DFT results

[HSE06] Co₃Ni₃Te₂O₁₆ in Cm: calculated lowest direct bandgap = 0.43 eV
[r2SCAN] AlInZn₂ in R3̄m: electric field gradient Vzz at Zn = -4.05 ×10²¹ V/m², electric field gradient asymmetry η at the zinc nucleus = 0.00, size of the Zn NMR quadrupolar coupling CQ = 11.9 MHz, maximum zinc nuclear quadrupole resonance (NQR) frequency = 3.58 MHz, electric field gradient Vzz at In = -9.02 ×10²¹ V/m², electric field gradient asymmetry η at the indium nucleus = 0.00
[r2SCAN] Zn₃Sr₂Ba in P4/mmm: optical absorption per unit volume of a small spherical particle in water between 400 and 700 nm = 39 μm²/μm³, optical absorption per unit volume of a small spherical particle in water between 700 and 1350 nm = 6.8 μm²/μm³
[LAK] Cu₂LiAu in P4/mmm: density of states within about 0.2 eV of the Fermi energy = 0.307 states/eV per atom, mean Fermi speed = 8.068 10⁵ m/s